DFT results

Rh3IrZn2 [P4/mmm, #123] | r2SCAN | E_hull: 62 meV atom⁻¹ | cohesive energy E_c: 4.64 eV atom⁻¹ | DOS at E_F: 0.82 per eV per atom | γ_band: 11.64 mJ/(mol K²) | calculated density: 12.88 g/cm³ | ΔH_f (incl. SOC): -0.244 eV atom⁻¹